| crystal | method | unit cell volume [Å³] | number of formula units Z | volume per atom [Å³] |
|---|---|---|---|---|
| zinc-blende cadmium(II) oxide | PBE | 134.9 | 4 | 16.86 |